Calculated properties

Crystal & Space group & Case & Functional & Remark & Result & measured \\
\hline
okayamalite (B$_2$Ca$_2$O$_7$Si) & - & vacancy on the silicon sublattice (V$_\text{Si}$) & HSE06 & further charges may be stable & ε(−1/−2) − E$_v$ 2.59 eV; E$_c$ − ε(−1/−2) 5.13 eV; ε(−2/−4) − E$_v$ 4.00 eV; E$_c$ − ε(−2/−4) 3.73 eV & - \\
orthorhombic SZO & Pnma & praseodymium incorporated on the strontium sublattice (Pr$_\text{Sr}$) & HSE06 & further charges may be stable; 4f levels left out & ε(+1/0) − E$_v$ 5.31 eV; E$_c$ − ε(+1/0) 0.00 eV & - \\
AsCa & P-62m & germanium incorporated on the arsenic sublattice (Ge$_\text{As}$), 4h position, fractional coordinates 1/3, 2/3, 0.22 & r2SCAN+rVV10 with HSE06 band edges & further charges may be stable & ε(+1/0) − E$_v$ 0.05 eV; E$_c$ − ε(+1/0) 0.33 eV & - \\
Ca$_3$O$_9$Si$_2$Zr & P2$_1$/c & holmium incorporated on the calcium sublattice (Ho$_\text{Ca}$), Wyckoff position 4e at (0.12, 0.17, 0.09) & HSE06 & further charges may be stable; 4f levels left out & ε(+1/0) − E$_v$ 5.60 eV; E$_c$ − ε(+1/0) 0.73 eV & - \\
C17H16N2 & P-1 & O on N's site, site 2i at 0.17 0.87 0.19 & HSE06 & - & ε(+1/0) − E$_v$ 0.95 eV; E$_c$ − ε(+1/0) 2.63 eV; ε(0/−1) − E$_v$ 3.47 eV; E$_c$ − ε(0/−1) 0.11 eV & - \\
AlN (aluminum nitride) & - & sulfur incorporated on the nitrogen sublattice paired with hafnium incorporated on the aluminum sublattice (S$_\text{N}$–Hf$_\text{Al}$) & r²SCAN & - & ε(+2/+1) − E$_v$ 3.26 eV; ε(+1/0) − E$_v$ 4.06 eV & - \\
type-II clathrate Ge & Fd-3m & Sb on Ge's site, site 32e at 0.22 0.22 0.22 & HSE06 & further charges may be stable & ε(+1/0) − E$_v$ 1.40 eV; E$_c$ − ε(+1/0) 0.02 eV & Ge (diamond, Fd-3m): defect level below the conduction band = 0.01 eV (for Sb, shallow donor); Ge (phase not stated): defect level below the conduction band = 0.0097 eV (for Sb, 50 to 200 K, donor, electrical measurement) \\
Al$_{10}$O$_{16}$Zn & R3m & magnesium incorporated on the aluminum sublattice (Mg$_\text{Al}$), 3a site at (0, 0, 0.62) & r2SCAN with HSE06 band edges & further charges may be stable & ε(0/−1) − E$_v$ 1.29 eV; E$_c$ − ε(0/−1) 5.11 eV & - \\